First-principles data

According to PBEsol+DMFT, HfZrV2C3N [P2/m, #10] has an electronic specific-heat coefficient γ of 8.832 mJ/(mol K²). At the r2SCAN level, Ni3Sn2 in which copper replaces 1 of 12 nickel atoms shows a relative formation volume of -13.93 %, a formation enthalpy of -0.2508 eV/atom and an energy relative to competing phases of 0.0031 eV/atom. At the r²SCAN, harmonic, at constant volume level, MgBe2Te3 [Cc, #9] shows an isochoric heat capacity at 298 K from r2SCAN harmonic lattice dynamics of 131.4 J/(mol K). At the a learned potential, harmonic, at constant volume, without any electrons' part, on a structure that the potential relaxed and DFT didn't level, SmCoSi2 [Cmcm, #63] shows a lattice specific heat Cv at 298 K (harmonic phonons, ML potential) of 89.6 J/(mol K). According to r2SCAN, Rh2CuSb [I4/mmm, #139] has a distance to the convex hull of 0.0 meV/atom, an atomization energy per atom of 4.65 eV atom⁻¹, a density of states at the Fermi level of 0.32 per eV per atom, an unrenormalized Sommerfeld coefficient γ0 of 3.04 mJ/(mol K²), a calculated density of 11.12 g/cm³ and a DFT+SOC formation energy of -0.310 eV atom⁻¹. According to PBEsol+DMFT, a (100) slab of LaNi2GeN [Cmcm, #63] (5.5 Å slab) has an electronic specific-heat coefficient γ of 6.205 mJ/(mol K²). At the r2SCAN level, HfRuRhGe [I-4m2, #119] shows a distance to the convex hull of 91 meV/atom, an atomization energy per atom of 6.21 eV atom⁻¹, a density of states at the Fermi level of 0.25 per eV per atom, an unrenormalized Sommerfeld coefficient γ0 of 2.36 mJ/(mol K²), a calculated density of 12.41 g/cm³ and a DFT+SOC formation energy of -0.712 eV atom⁻¹. At the r2SCAN level, half-Heusler MgCuBi shows a vibrational entropy at 50 K of 15.9 J/(mol K), a vibrational entropy at 100 K of 45.0 J/(mol K), a vibrational entropy at 200 K of 88.5 J/(mol K), a vibrational entropy at 298 K of 116.7 J/(mol K), a vibrational entropy at 600 K of 167.7 J/(mol K) and a vibrational entropy at 1000 K of 205.8 J/(mol K). At the r2SCAN level, Rh6In2C [P4/mmm, #123] shows a distance to the convex hull of 64 meV/atom, an atomization energy per atom of 5.20 eV atom⁻¹, a density of states at the Fermi level of 0.90 per eV per atom, an unrenormalized Sommerfeld coefficient γ0 of 18.99 mJ/(mol K²) and a calculated density of 11.09 g/cm³. At the r2SCAN level, UFe2P2 [I4/mmm] shows a distance to the convex hull of 0.0 meV/atom, an atomization energy per atom of 5.06 eV atom⁻¹, a density of states at the Fermi level of 0.72 per eV per atom, an unrenormalized Sommerfeld coefficient γ0 of 8.45 mJ/(mol K²), a calculated density of 9.60 g/cm³ and a DFT+SOC formation energy of -0.753 eV atom⁻¹. According to r2SCAN, Sc2MgPt4Zn [R-3m] has a distance to the convex hull of 40 meV/atom, an atomization energy per atom of 5.30 eV atom⁻¹, a density of states at the Fermi level of 0.45 per eV per atom, an unrenormalized Sommerfeld coefficient γ0 of 8.56 mJ/(mol K²), a calculated density of 12.26 g/cm³ and a DFT+SOC formation energy of -1.019 eV atom⁻¹. According to r²SCAN+rVV10, amorphous 78.9SiO2-8.1Al2O3-13SrO (mol%) (remark: a learned potential made the glass) has a phonon entropy Sph (T = 300 K) of 1.85 k_B per atom and an E_ZPE of 97.9 meV/atom.